Q: What does r²SCAN+rVV10 shifted to the HSE06 gap give for monoclinic TlMnSbS3 (P2_1/m, monoclinic)?
A: The refractive index at 589 nm at 18° to the c axis is 2.97, the refractive index for 589 nm light polarised at an angle of 20° to the a-axis is 3.43 and the b-axis refractive index at 589 nm is 3.50.